Calculated properties

1. BaGeTeO6 (space group P312), temperature: 300: Boltzmann equation in r2SCAN r2SCAN direction-averaged lattice thermal conductivity κ_L at room temperature 8.27 W/m·K, lattice contribution to the thermal conductivity along the least conducting axis at room temperature, calculated by solving the BTE with the r²SCAN functional 4.56 W/m·K, r2SCAN Boltzmann-transport lattice thermal conductivity anisotropy (highest/lowest direction) at room temperature 2.22, mean fractional phonon linewidth at room temperature from r²SCAN Boltzmann transport calculations 1.11 %, fractional contribution of intermode tunnelling to κ_ph at room temperature from the phonon Boltzmann equation in r2SCAN 2.18 %
2. monoclinic K₆NaGeVO₈ (space group P2₁), temperature: 300: Boltzmann equation in r2SCAN r2SCAN direction-averaged lattice thermal conductivity κ_L at room temperature 0.69 W/m·K, lattice contribution to the thermal conductivity along the least conducting axis at room temperature, calculated by solving the BTE with the r²SCAN functional 0.62 W/m·K, r2SCAN Boltzmann-transport lattice thermal conductivity anisotropy (highest/lowest direction) at room temperature 1.26, mean fractional phonon linewidth at room temperature from r²SCAN Boltzmann transport calculations 6.79 %, fractional contribution of intermode tunnelling to κ_ph at room temperature from the phonon Boltzmann equation in r2SCAN 59.51 %
3. tetragonal ZnS (space group P4₂/mnm), temperature: 300: Boltzmann equation in r2SCAN r2SCAN direction-averaged lattice thermal conductivity κ_L at room temperature 16.7 W/m·K, lattice contribution to the thermal conductivity along the least conducting axis at room temperature, calculated by solving the BTE with the r²SCAN functional 14.92 W/m·K, r2SCAN Boltzmann-transport lattice thermal conductivity anisotropy (highest/lowest direction) at room temperature 1.37, mean fractional phonon linewidth at room temperature from r²SCAN Boltzmann transport calculations 1.99 %, fractional contribution of intermode tunnelling to κ_ph at room temperature from the phonon Boltzmann equation in r2SCAN 0.73 % [measured: ZnS (phase not stated): thermal conductivity 0.27 W/(cm K) (300 K, pulse method)]
4. orthorhombic Be₂MoO₄ (space group Pnma), temperature: 300: Boltzmann equation in r2SCAN (remark: without scattering by spins) r2SCAN direction-averaged lattice thermal conductivity κ_L at room temperature 5.3 W/m·K